Calculated properties

[r2SCAN] Cu2SnSeS2 (Cmc21, orthorhombic): electronic DOS at the Fermi energy = 0.004 per eV per atom